Formula, Symmetry, System, Theory, Result
tetragonal CuAgB₂S₄, I4̄, -, DFT (LDA), direction-averaged optical dielectric constant 8.237; n_∞ (orientational average) 2.870; Δn (n_e − n_o) -0.112
monoclinic SnZn₄Te₂Se₃, Cm, -, HLE16, direction-averaged optical dielectric constant 6.418; n_∞ (orientational average) 2.533
trigonal CaBiAsO₆, P312, under biaxial strain of +0.5% in the (112̄0) plane, SG4, direction-averaged optical dielectric constant 4.242; n_∞ (orientational average) 2.060
cubic Cs₂PbF₆, Fm3̄m, -, DFT-PBEsol, direction-averaged optical dielectric constant 2.244; n_∞ (orientational average) 1.498; Δn (n_e − n_o) 0.000; wavenumber of the lowest-lying optical phonon at the Brillouin zone centre (negative if imaginary) -29.63 cm^-1
Ca2CdAs2, Cmc21, -, r2SCAN+D3(BJ), direction-averaged optical dielectric constant 9.181; n_∞ (orientational average) 3.030
monoclinic rubidium silanide, P2₁/m, -, DFT-PBEsol, direction-averaged optical dielectric constant 3.990; n_∞ (orientational average) 1.997
trigonal Li₂TaNbO₄, P3̄m1, superlattice period 2 + 2, DFT-PBEsol, direction-averaged optical dielectric constant 8.128; n_∞ (orientational average) 2.851